| crystal | symmetry | method | net magnetic moment μ [μB/atom] |
|---|---|---|---|
| potassium americium fluoride (K₃AmF₇) | Cm | r2SCAN | 0.45 |